Simulation summary

Formula  Space group  System  measured  Method  Remark  Result
cubic Ru2FeTi  Fm-3m, cubic  -  -  PBE  -  ΔH_f -0.27 eV atom⁻¹
3C-SiC  F-43m  -3.6% biaxial strain in the (001) plane, other dimensions held  -  PBEsol  -  strain energy 48.24 meV atom⁻¹; average in-plane stress (σ_xx + σ_yy)/2 (tensile > 0) -21.98 GPa
tetragonal Zn3TiLi2  P4/mmm, tetragonal  -  -  isotropic Eliashberg theory in PBEsol  -  superconducting T_c within the isotropic approximation to Eliashberg theory 0.5 K
rock-salt BaS  Fm-3m  +1% biaxial strain in the (001) plane, other dimensions held  -  PBEsol  doubtful  CBM effective mass 0.43 m_0
trigonal Zr2NaCO2  P-3m1, trigonal  wavelength: 633, thickness: 10  -  r²SCAN  -  b* component in CIE L*a*b* color space -25; chroma √(a*² + b*²) 25; fraction of incident solar radiation absorbed by a flat surface 52 %; luminous transmittance in daylight (10 nm film) 80 %; spectral width of the hyperbolic region 1.54 eV; reflectance contrast between polarisations at 633 nm 25 points
monoclinic K3HS  P2_1/m, monoclinic  -  -  DD-RSH-CAM  -  theoretical minimum direct energy gap less the fundamental gap with the dielectric-dependent range-separated hybrid DD-RSH-CAM 0.02 eV
orthorhombic IrOs2Re2  Cmcm, orthorhombic  -  -  r²SCAN  -  volume per atom 14.2 Å³ per atom
TlBaLaCuO5  P4/nmm  double counting: following, kelvin: 600  -  PBEsol+DMFT at 600 K  -  magnetic-ion PDOS normalized to the total DOS at the poorer DMFT gap edge (0 when the gap is absent or determined by a wide band) 0.0 %
hexagonal AlCu2Mg  P6_3/mmc, hexagonal  -  -  r²SCAN  -  volume per atom 14.7 Å³ per atom
rock-salt LaP  Fm-3m  +1.5% uniaxial strain along [001], other dimensions held  -  PBEsol  -  mean density of states in a window of roughly ±0.2 eV centred on E_F 0.108 states/eV per atom; strain energy 3.148 meV atom⁻¹; longitudinal stress in uniaxial tension (+) or compression (−) 2.467 GPa
monoclinic Mo3Ti  P2/m, monoclinic  -  -  EAM (force field)  -  lowest zone-center optical phonon frequency (negative if imaginary) 139.4 1/cm
monoclinic TiZrN2Cl2  P2/m, monoclinic  atomically thin sheet, number of layers: 1  -  PET-OMAD-S+D3(BJ) (machine-learned potential)  -  cleaving energy 0.45 J/m2
tetragonal Cr2BiAgO8  I-4, tetragonal  -  -  r2SCAN+rVV10  -  density ρ 6.20 g/cm³; energy relative to competing phases -40 meV atom⁻¹; atomization energy per atom 4.58 eV atom⁻¹
orthorhombic MoTiN2  Imm2, orthorhombic  -2.4% biaxial strain parallel to (001)  -  PET-MAD-S 1.6 (machine-learned potential)  -  volume per atom 9.4 Å³ per atom
rhombohedral Tl4Cl7  R-3m, rhombohedral  P = 4 GPa  -  TPSS  -  theoretical minimum direct band gap 1.913 eV
tetragonal ZnNiBaP4  I-4m2, tetragonal  -  -  r²SCAN  -  density ρ 4.81 g/cm³; energy relative to competing phases 117 meV atom⁻¹; atomization energy per atom 3.70 eV atom⁻¹; electronic DOS g(E_F) 0.33 per eV per atom
trigonal ordered Sc0.5Ga0.5N  P3m1, trigonal  -  -  LDA  -  ΔH_f -1.36 eV atom⁻¹
trigonal InCu2Au  P3m1, trigonal  -  -  r²SCAN  -  lowest zone-center optical phonon frequency (negative if imaginary) 48.48 1/cm
hexagonal Ti2MgC  P6_3/mmc, hexagonal  -  -  PBEsol  -  maximum-to-minimum directional resistivity ratio 2.73; minimum eigenvalue of the electron-phonon resistivity tensor ρ_e-ph at 300 K 19.50 micro-ohm cm; resistivity of a square wire of width 8 nm at 300 K 29.2 micro-ohm cm; Drude transport lifetime τ_tr at T = 300 K 16.8 fs; plasma frequency (PBEsol) 3.43 eV; phonon-limited electrical resistivity at 77 K from the Ziman formula 2.37 micro-ohm cm
tetragonal SnGeSi4  I-4m2, tetragonal  superlattice, 1/1 stacking  -  rSCAN  -  polycrystalline longitudinal sound velocity 6.481 km s⁻¹; v_t (polycrystal) 3.892 km s⁻¹; Debye temperature from elastic constants 452.3 K
monoclinic Ta2PtSe7  C2/m, monoclinic  -  -  r²SCAN  -  magnetization M 0.00 μB per atom
cubic Pd3MgH  Pm-3m, cubic  -  -  r²SCAN  -  highest Γ-point phonon frequency without LO–TO splitting 421 1/cm; wavenumber of the softest optical phonon 119 1/cm; vibrational frequency of hydrogen moving in phase with its own copies 411 1/cm
spinel V2LiO4  -  j: 0.32, double counting: following, kelvin: 600  -  PBEsol+DMFT at 600 K with J = 0.32 eV  -  magnetic-ion PDOS normalized to the total DOS at the poorer DMFT gap edge (0 when the gap is absent or determined by a wide band) 0.0 %
Li3CrMnP2  Pmm2  transition: Curie  -  r2SCAN linear response  -  linear-response Curie–Weiss temperature Θ_CW -2757 K
cubic LaTl2LiCl6  Fm-3m, cubic  -  -  r2SCAN+rVV10  -  lowest Γ-point optical vibrational wavenumber -66 1/cm; highest phonon frequency at Γ with the non-analytical term correction 328 1/cm
tetragonal W2TaMo  P4/mmm, tetragonal  -  -  PET-OMat-S (machine-learned potential)  -  C44 84.29 GPa; Poisson's ratio (Hill) 0.332; polycrystalline longitudinal sound velocity 4.888 km s⁻¹; v_t (polycrystal) 2.451 km s⁻¹; Debye temperature from elastic constants 321.4 K
TaW  Cmmm  (010) surface, 9.2 Å film  -  WC  doubtful: it includes the strain energy of another functional's geometry  E_surf 2.95 J/m2
monoclinic cobalt(III) fluoride (CoF3)  C2/c, monoclinic  -  -  r2SCAN+U fit to orders  -  Curie-Weiss temperature from energy mapping -565 K; magnon velocity from energy mapping 22.9 km s⁻¹; mean-field T_N from exchange constants fitted to magnetic orderings 522 K
rock-salt TiN  Fm-3m  -1.2% uniaxial strain along [110]  unstrained TiN (face-centred cubic, Fm-3m): resistivity = 25 μΩ cm (298 K)  PBEsol  -  electron-phonon resistivity at 300 K 13.8 micro-ohm cm
monoclinic MgScO4B  Cm, monoclinic  -  -  PBE  -  theoretical E_gap 3.20 eV
In2SbAs  P-4m2  -  -  PET-OMAD-S (machine-learned potential)  -  B_0 45 GPa
cubic HgRb2F4  Fd-3m, cubic  -  -  r²SCAN  -  volume per atom 22.3 Å³ per atom